Computed values

When MnReRh4Al6 intermetallic (space group I4/mmm, #139) is calculated with PET-OMat-S (machine-learned potential), the cell volume V is 327.9 Å³ and the number of atoms in the cell is 24. We ran PET-OMAD-S (machine-learned potential) on CO2 (space group P6_222, #180) and found that its volume of the unit cell is 72.54 Å³ and its number of atoms in the cell is 9. When zirconium tantalum nitride (ZrTa63N64) (space group Fm-3m, #225) is calculated with r2SCAN, the unit cell volume is 5484 Å³, the number of atoms in the cell is 512 and the volume per atom is 10.71 Å³. When TiTa5Al2 intermetallic (space group P-4m2, #115) is calculated with vdW-DF2, the unit cell volume is 146.3 Å³, the number of formula units Z is 1 and the volume per atom is 18.29 Å³. We ran r2SCAN on LaAg4Al3 (space group R-3m) and found that its cell volume (hexagonal axes) is 471.8 Å³ and its number of atoms in the cell is 24. We ran PBE+D3 on KBiSe2 (space group R-3m) and found that its unit cell volume (hexagonal axes) is 358.0 Å³, its number of formula units Z is 3 and its volume per atom is 29.83 Å³. When LaPt4Al3 intermetallic (space group R-3m, #166) is calculated with PET-OMat-S (machine-learned potential), the cell volume (hexagonal axes) is 431.1 Å³, the number of formula units Z is 3 and the volume per atom is 17.96 Å³. When K4PuO4 (space group P-1) is calculated with r2SCAN+rVV10, the unit-cell volume is 220.9 Å³ and the number of formula units Z is 1. When ErHPo (space group P-6m2, #187) is calculated with r2SCAN, the volume of the unit cell (3 atoms) is 60.33 Å³. When Ba3SiO (space group Pm-3m, #221) is calculated with r2SCAN, the cell volume (Z = 1) is 154.4 Å³. When InAl3SbAs3 (space group P3m1) is calculated with LDA, the cell volume V is 199.7 Å³ and the number of formula units Z is 1. We ran BEEF-vdW on Sc4P3Se (space group Pm-3m, #221) and found that its unit-cell volume is 153.4 Å³, its number of formula units Z is 1 and its volume per atom is 19.17 Å³. When HfSbN (space group R-3m, #166) is calculated with r2SCAN, the unit cell volume (hexagonal axes) is 382.5 Å³ and the number of atoms in the cell is 18. We ran r2SCAN on Bi2SnSe4 (space group R3m) and found that its cell volume V (hexagonal axes) is 643.4 Å³, its number of formula units Z is 3 and its volume per atom is 30.64 Å³. We ran r2SCAN+rVV10 on sodium lead selenide (NaPb4Se5) (space group Immm, #71) and found that its unit cell volume is 553.4 Å³ and its number of formula units Z is 2. When lithium lanthanum cadmium phosphide (LiLaCdP2) (space group Pmmm, #47) is calculated with PET-OMat-S (machine-learned potential), the cell volume (5 atoms) is 101.1 Å³. When chalcopyrite MgSiN2 is calculated with CHGNet 0.3.0 (machine-learned potential), the volume of the conventional unit cell (Z = 4) is 173.1 Å³. When ordered Hf0.5Zr0.5C (space group R-3m, #166) is calculated with PET-OMat-S (machine-learned potential), the cell volume (hexagonal axes) is 153.5 Å³ and the number of atoms in the cell is 12. When indium aluminum nitride (InAl4N5) (space group I-4, #82) is calculated with r2SCAN+SOC, the unit cell volume is 225.7 Å³ and the number of formula units Z is 2. We ran MACE-MPA-0 (machine-learned potential) on Hf2VCo intermetallic (space group P4/mmm, #123) and found that its unit cell volume is 67.14 Å³ and its number of formula units Z is 1. When NaAg3Si2O6 (space group Pca21) is calculated with r2SCAN+rVV10, the unit cell volume (48 atoms) is 638.4 Å³. We ran r2SCAN0 on potassium lithium aluminum fluoride (K2LiAlF6) (space group P6_3mc, #186) and found that its conventional cell volume (Z = 2) is 243.0 Å³. We ran r2SCAN on W2AuBe2 intermetallic (space group P4/mbm, #127) and found that its cell volume V (10 atoms) is 125.7 Å³ and its volume per atom is 12.57 Å³. We ran r2SCAN+rVV10 on Ag3PS4 (space group C2, #5) and found that its unit-cell volume (16 atoms) is 332.8 Å³.